Ba₃SrSi₈ [R32]
functional: PBE0
remark: doubtful: it includes the strain energy of another functional's geometry
energy of mixing from BaSi2 and SrSi2 in the P4332 structure: 1.122 meV/atom